DFT results

r2SCAN meta-GGA gives Sr2ScRh4Sn3 (P-4m2) a states at the Fermi level of 0.46 per eV per atom.
r²SCAN+rVV10 predicts that amorphous Te-Si-Ge (12 at.% Si and 8 at.% Ge, balance Te) (remark: a learned potential made the glass; this method failed its lab check; its conductivities tend to be low) has a Allen-Feldman thermal conductivity at 300 K of 0.118 W/(m K) and a thermal diffusivity at 300 K of 0.107 mm²/s.
r2SCAN meta-GGA predicts that CaCd₂IrO₆ (P2₁/c, no. 14) has a mean Bader charge (Ca) of 1.60 e, a mean Bader charge (Cd) of 1.32 e, a mean Bader charge (Ir) of 2.31 e and a mean Bader charge (O) of -1.09 e.
HSE06 hybrid DFT gives N on Ga's site in Sr3GaN3 (P63/m) (remark: further charges may be stable) a transition level above valence band (+2/0) of 1.34 eV and a transition level below conduction band (+2/0) of 0.09 eV.
r²SCAN+rVV10 gives C₉H₈ClN₉O₆ (P1̄, no. 2) a nearest neighbours (H–N) of 1.02 Å, a nearest neighbours (C–H) of 1.08 Å, a nearest neighbours (O–N) of 1.22 Å, a nearest neighbours (C–N) of 1.28 Å, a nearest neighbours (C–C) of 1.38 Å and a nearest neighbours (H–Cl) of 2.01 Å.
r²SCAN with HSE06 band edges gives Rh on Al's site in alpha-Al2O3 (R-3c) (in the growth that favours it most) (remark: further charges may be stable) a formation energy with Fermi level at valence band top (charge +4) of -1.26 eV, a formation energy with Fermi level at valence band top (charge +3) of -2.22 eV, a formation energy with Fermi level at valence band top (charge +2) of -1.99 eV, a formation energy with Fermi level at valence band top (charge +1) of -1.14 eV, a formation energy with Fermi level at valence band top (charge 0) of 0.81 eV and a formation energy with Fermi level at valence band top (charge -1) of 6.39 eV.
vdW-DF2 gives PtIn2GeO6 (R3) (+2.4% uniaxial strain along [0001]) a calculated smallest direct gap of 0.973 eV.
r2SCAN meta-GGA gives 14H-silicon carbide a largest longitudinal e of 0.03 C/m², a largest longitudinal d of 0.1 pC/N, a largest shear d of 0.2 pC/N, a size of hydrostatic d of 0.0 pC/N, a largest longitudinal g of 0.8 mV m/N and a largest thickness coupling k2 of 0.0 %.
r2SCAN meta-GGA predicts that Co₃Ir (I4/mmm, no. 139) has a volume of 12 Å³ per atom.
r2SCAN meta-GGA predicts that orthorhombic strontium orthosilicate has a hole mass (along b) of 2.1 m_e, a hole mass (along a) of 3.0 m_e and a hole mass (along c) of 4.2 m_e.
r2SCAN meta-GGA gives Nb₂Ru₄Zn₃ (P3̄m1, no. 164) a field gradient Vzz (Nb) of 3.48 ×10²¹ V/m², a field gradient's asymmetry (Nb) of 0.00, a quadrupole coupling size (Nb) of 27.0 MHz and a highest NQR line (Nb) of 4.49 MHz.
DFT (PBEsol) predicts that Al₃BAs₄ (R3m, no. 160) has a calculated band gap of 0.3 eV.
r2SCAN meta-GGA gives a (101) slab of Ti₃Ni₄Sb₄ (I4̄2m, no. 121) (a half-occupied layer of Sb termination above Ni) a filled surface states above valence top of 0.29 eV, an empty surface states below conduction bottom of 0.23 eV and a tensile surface stress averaged over directions of 1.4 N/m.
r²SCAN+rVV10 gives TiSnSe₃ (P2₁/m, no. 11) a nearest neighbours (Ti–Se) of 2.55 Å and a nearest neighbours (Sn–Se) of 2.69 Å.
r²SCAN+rVV10 gives Sr3TlBi2 (Immm) an interband ε2 (3 eV) of 10 and an interband ε2 (5 eV) of 6.1.
r2SCAN meta-GGA predicts that a (111) slab of Hf₃InB (Pm3̄m, no. 221) (B termination above Hf₃In) has a work function of 5.2 eV.
MVS gives Sr₂SnTe₃ (P3̄m1, no. 164) a mean electron effective mass of 0.40 electron masses.
a constant relaxation time in r²SCAN with spin-orbit coupling predicts that NbPtAl (F4̄3m, no. 216) (temperature: 300, doping: 20) has a Seebeck coefficient with 10²⁰ electrons per cm³ at 300 K from the bands alone of -60 μV/K and a Seebeck coefficient with 10²⁰ holes per cm³ at 300 K from the bands alone of 132 μV/K.
r²SCAN+rVV10 with HSE06 band edges gives a S-site vacancy in ordered Bi₂Se₀.₅S₂.₅ (C2/m, no. 12) (site 4i at 0.33 0 0.65, in the growth that favours it most) (remark: further charges may be stable) a formation energy with Fermi level in mid gap of -0.88 eV.
r2SCAN meta-GGA gives CrCo7Ga16 (P4/mmm) a volume of 14 Å³ per atom.
r²SCAN with HSE06 band edges gives a Ta-on-Ti substitution in BaTi₂F₁₀ (C2/c, no. 15) (remark: further charges may be stable; Its formation energy is below zero at every Fermi level, so either the crystal takes up this defect in bulk, or a competing phase that would limit it isn't listed) a unpaired electrons (charge +1) of 0.00 and a unpaired electrons (charge 0) of 1.
DFT (PBEsol) predicts that LaZnGa (Ima2) has a longitudinal speed of sound in a polycrystal of 4.122 km/s, a transverse speed of sound in a polycrystal of 2.454 km/s and an elastic Debye temperature of 290.3 K.
r2SCAN meta-GGA gives MnPd₅In₂ (Fmmm, no. 69) a field gradient Vzz (Mn) of 1.50 ×10²¹ V/m², a field gradient's asymmetry (Mn) of 0.65, a quadrupole coupling size (Mn) of 12.0 MHz, a highest NQR line (Mn) of 3.36 MHz, a field gradient Vzz (In) of 3.73 ×10²¹ V/m² and a field gradient's asymmetry (In) of 0.11.
r²SCAN+rVV10 gives K₃I₂Br (P3̄m1, no. 164) a highest phonon frequency of 152 cm-1, a highest longitudinal phonon frequency at gamma of 152 cm-1, a mean phonon frequency of 85 cm-1, a Debye temperature of the mean phonon frequency of 164 K, a widest phonon gap of 18 cm-1 and a zero point energy of 15.9 meV/atom.